1. orthorhombic AlInZnO4 in Cmcm, #63: r2SCAN meta-GGA enthalpy of formation -2.26 eV per atom
2. orthorhombic AgNiRu2Co2 in Amm2, #38: SevenNet-0 (machine-learned potential) enthalpy of formation 0.30 eV per atom
3. rhombohedral Al4InN2Sb3 in R3m, #160: SevenNet-0 (machine-learned potential) (remark: doubtful: it relaxed to a cell whose proportions differ from the given one's by over 8%) enthalpy of formation -0.07 eV per atom
4. trigonal Bi3Ba2RbO9 in P-3m1, #164: r2SCAN meta-GGA enthalpy of formation -1.77 eV per atom
5. LaRh2Al2 in P4/nmm: r2SCAN meta-GGA enthalpy of formation -0.94 eV per atom
6. tetragonal ordered K0.5Li0.5MgAs in P4mm, #99: PBEsol+D3 enthalpy of formation -0.67 eV per atom
7. orthorhombic Sn4NiCuZrHf in Pmm2, #25: DFT-LDA (remark: doubtful: it includes the strain energy of another functional's geometry) enthalpy of formation -0.33 eV per atom
8. trigonal Zn3Ca3S5Se in P3m1, #156: r2SCAN+D3(BJ) (remark: doubtful: it includes the strain energy of another functional's geometry) enthalpy of formation -1.49 eV per atom